compound, functional, remark, result
"β-Ga0.75Al1.25O3–β-AlGa0.75In0.25O3 heterointerface, strained to β-Ga2O3 (010)", a dielectric-dependent hybrid with spin–orbit coupling, this method failed a lab check: barrier for holes, VBO (β-Ga0.75Al1.25O3 relative to β-AlGa0.75In0.25O3) 0.021 eV
"InP0.625As0.375–Zn0.3125Mg0.6875S0.25Se0.75 heterointerface, strained to InP (110)", HSE06 with spin–orbit coupling, -, VBO (InP0.625As0.375 relative to Zn0.3125Mg0.6875S0.25Se0.75) 1.39 eV; computed band gap of InP0.625As0.375 0.977 eV; computed band gap of Zn0.3125Mg0.6875S0.25Se0.75 2.98 eV
"Sn0.125Ge0.875–Sn0.03125Si0.96875 heterointerface, strained to Si0.375Ge0.625 (110)", HSE06 with spin–orbit coupling, -, VBO (Sn0.125Ge0.875 relative to Sn0.03125Si0.96875) 0.962 eV; computed band gap of Sn0.125Ge0.875 0.127 eV; computed band gap of Sn0.03125Si0.96875 0.927 eV
"Mg0.1875Zn0.8125Se–Ge heterointerface, strained to Ge (110)", HSE06 with spin–orbit coupling, -, VBO (Mg0.1875Zn0.8125Se relative to Ge) -1.688 eV; computed band gap of Mg0.1875Zn0.8125Se 2.498 eV; computed band gap of Ge 0.716 eV